{"formula": "MnRuCu3As (manganese ruthenium copper arsenide)", "sg": "Cmcm", "xc": "r2SCAN", "total magnetic moment [μB/formula unit]": 0.00}
{"formula": "K2Pt3HfTe2S4", "sg": "C2/m", "xc": "r2SCAN+rVV10", "total spin moment [μB/formula unit]": 0.00}
{"formula": "NaMoRe2O6 (sodium molybdenum rhenium oxide)", "sg": "P-1", "xc": "r2SCAN", "net moment per formula unit [μB]": 0.00}
{"formula": "ilmenite-type zinc metatitanate", "xc": "HSE06", "net moment per formula unit [μB]": 0.00}
{"formula": "KTiF3", "sg": "Pm-3m", "xc": "r2SCAN+rVV10", "net magnetisation per formula unit [Bohr magnetons]": 0.00}
{"formula": "lutetium sesquitelluride", "sg": "C2/m", "xc": "r2SCAN+D4", "total magnetic moment per formula unit [μB]": 0.00}
{"formula": "TiFe4Au intermetallic", "sg": "F-43m", "xc": "r2SCAN", "remark": "doubtful", "total magnetic moment [μB/formula unit]": 8.90}
{"formula": "W3VS7Se", "sg": "P3m1", "xc": "PBE+D3(BJ)", "remark": "another spin order may be lower", "total magnetic moment [μB/formula unit]": 0.75}
{"formula": "In2Sn3Sb2 (indium tin antimonide)", "sg": "Pnnm", "xc": "r2SCAN+rVV10", "magnetic moment [μB per formula unit]": 0.00}
{"formula": "AlGeSe", "sg": "R-3m", "xc": "r2SCAN+rVV10", "total moment μ_tot [μB per formula unit]": 0.00}
{"formula": "MnNiSn intermetallic", "sg": "F-43m", "xc": "r2SCAN+rVV10", "total spin moment per formula unit [μB]": 3.70}
{"formula": "LiCu2Al intermetallic", "sg": "Fm-3m", "xc": "r2SCAN", "magnetic moment [μB/formula unit]": 0.00}
{"formula": "K6CuSi2O8", "sg": "P-1", "xc": "r2SCAN+rVV10", "net magnetic moment [μB per formula unit]": 0.00}
{"formula": "SmCrGeO5", "sg": "Pbam", "xc": "r2SCAN+U", "remark": "4f moments left out", "net magnetisation per formula unit [Bohr magnetons]": 0.00}
{"formula": "LiNi3C (lithium nickel carbide)", "sg": "Pm-3m", "xc": "PBEsol", "total magnetic moment [μB/formula unit]": 0.51}
{"formula": "Tl4Ti3F13 (thallium titanium fluoride)", "sg": "P1", "xc": "r2SCAN+U", "total magnetic moment per formula unit [μB]": 3.0}
{"formula": "BaNiSi3 (barium nickel silicide)", "sg": "I4mm", "xc": "r2SCAN", "magnetic moment [μB per formula unit]": 0.00}
{"formula": "NiAlO2", "sg": "C222", "xc": "r2SCAN+U", "total magnetic moment [μB per formula unit]": 0.00}
{"formula": "GdAsP2", "sg": "C2/m", "xc": "PBE+U", "remark": "another spin order may be lower", "total magnetic moment [μB per formula unit]": 3.56}
{"formula": "Tl2HfF6 (thallium hafnium fluoride)", "sg": "Amm2", "xc": "HSE06", "net moment [μB/formula unit]": 0.00}
{"formula": "Y3Se2", "sg": "R-3m", "xc": "r2SCAN+rVV10", "net magnetisation per formula unit [Bohr magnetons]": 1.04}
{"formula": "RuNi2Pt2Pd intermetallic", "sg": "P4mm", "xc": "PBEsol", "remark": "doubtful; another spin order may be lower", "magnetic moment [μB per formula unit]": 0.78}
{"formula": "Ce2Co3Al intermetallic", "sg": "R-3m", "xc": "r2SCAN", "remark": "the magnetic order is undecided", "net magnetisation per formula unit [Bohr magnetons]": 0.00}
{"formula": "KCoO2", "sg": "Pbca", "xc": "r2SCAN+U+rVV10", "net magnetisation per formula unit [Bohr magnetons]": 0.00}